Simulation summary

* Bi₂UO₆ (space group P3̄m1): r²SCAN ρ 9.99 g/cm^3, ΔE vs. competing phases 22 meV/atom, cohesive energy Ec 5.21 eV atom⁻¹
* YC₂ (space group P4₂/mnm): PBE ρ 4.07 g/cm^3, ΔE vs. competing phases 188 meV/atom, cohesive energy Ec 6.72 eV atom⁻¹, density of states at the Fermi level 0.41 per eV per atom [experiment: YC2 (I4/mmm): density 4.58 g/cm³ (X-ray density); YC2 (tetragonal, I4/mmm): cohesive energy 6.81 eV per atom (atomization energy from thermochemical data at 298 K)]
* rock-salt BaS (space group Fm-3m), +0.5% biaxial strain in the (001) plane: r²SCAN directionally averaged hole effective mass (harmonic mean) 0.630 m0, total energy per atom referenced to zero strain 0.466 meV/atom, average of the two in-plane principal stresses (tension taken as positive) 0.544 GPa
* B2 IrAl, at 4 GPa: PBEsol (remark: doubtful) density of states within about 0.2 eV of the Fermi energy 0.222 states/eV per atom, mean Fermi speed 4.039 10⁵ m/s
* Sb₂Se₃ (space group R3m): rev-vdW-DF2 magnetic moment 0.0 μ_B/atom
* LaGdAc₂O₆ (space group C2/m): r²SCAN ρ 8.30 g/cm^3
* hexagonal Laves phase HfCr₂: r²SCAN ρ 10.01 g/cm^3, ΔE vs. competing phases 105 meV/atom, cohesive energy Ec 4.34 eV atom⁻¹, density of states at the Fermi level 0.55 per eV per atom [experiment: density 10.2 g/cm³ (C14)]
* CsBaBi (space group P6₃/mmc): r²SCAN+rVV10 ρ 6.15 g/cm^3, ΔE vs. competing phases -43 meV/atom, cohesive energy Ec 2.79 eV atom⁻¹
* NaLa₂PS₂ (space group P3̄m1): r²SCAN E_f -2.0 eV atom⁻¹
* ThSn₂O₄ (space group I4/mmm): HSE06 average volume per atom 17 Å³ per atom
* Li₂AgAs (space group Cmcm): r²SCAN, of the electrons alone, at long wavelengths optical anisotropy Δn 1.685, n 4.011
* ordered Hf₀.₅Ti₀.₅B (space group P4/mmm): PBEsol lowest q = 0 optical phonon frequency ν_opt (minus sign if imaginary) 166.5 1/cm, 300 K lattice-scattering resistivity in the basal plane 10.44 μΩ cm, 300 K lattice-scattering resistivity along c 10.23 μΩ cm, λe-ph 0.477, mean free path le of conduction electrons at room temperature 6.774 nm
* PtTe2, sheet: MACE-MPA-0 (machine-learned potential) (remark: without LO-TO splitting) highest phonon wavenumber at q = 0 (without LO–TO splitting) 166 1/cm
* FeNbCl₆ (space group P1̄): r²SCAN+U max. atomic moment 3.58 μB, magnetization 0.19 T, min(E_non-FM) − EFM 1 meV per magnetic atom
* Hf2N2S (space group P-3m1), at 9 GPa: PBEsol (remark: doubtful) average lattice thermal conductivity at room temperature 19.69 W/m-K, lattice thermal conductivity perpendicular to the c axis at room temperature 22.39 W/m-K, isotropic average of the lattice thermal conductivity tensor at room temperature in the absence of isotopic disorder 20.01 W/m-K
* KBa2NPo (space group Pmc21): r²SCAN+rVV10 frequency of the highest optical mode at q = 0 neglecting LO–TO splitting 455 1/cm
* alpha-quartz SiO₂, +2% biaxial strain in the (0001) plane: PBEsol total energy per atom referenced to zero strain 1.629 meV/atom, average of the two in-plane principal stresses (tension taken as positive) 1.381 GPa
* IrCu (space group P4/mmm): LDA density of states within about 0.2 eV of the Fermi energy 1.458 states/eV per atom, mean Fermi speed 3.593 10⁵ m/s, Voigt–Reuss–Hill shear modulus 79.82 GPa, isotropic Young's modulus in the Voigt–Reuss–Hill (VRH) scheme 218.2 GPa, elastic constant C11 419.4 GPa, elastic constant C12 208.9 GPa
* rock-salt TiN (space group Fm-3m), +2.4% uniaxial strain along [111], other dimensions held: PET-OMAD-S (machine-learned potential) lowest q = 0 optical phonon frequency ν_opt (minus sign if imaginary) 500.1 1/cm
* AlIn (space group P4/mmm): PET-OMat-S (machine-learned potential) (remark: doubtful: it relaxed to a cell whose proportions differ from the given one's by over 8%) E_f 0.2 eV atom⁻¹
* Ce₃Ni₂Ge₂N₃ (space group I4/mmm): r²SCAN ρ 7.70 g/cm^3, ΔE vs. competing phases 13 meV/atom, cohesive energy Ec 5.45 eV atom⁻¹, density of states at the Fermi level 0.76 per eV per atom
* KGa2Ge2 (space group I4/mmm): r²SCAN+rVV10 theoretical E_gap 0.0 eV
* MnFeTe₂ (101̄0) (space group P3̄m1), 7.2 Å film: LDA (remark: doubtful: it includes the strain energy of another functional's geometry) surface energy 0.9 J m⁻²
* Y₄NiPt₃ (space group Pm): r²SCAN B0 102 GPa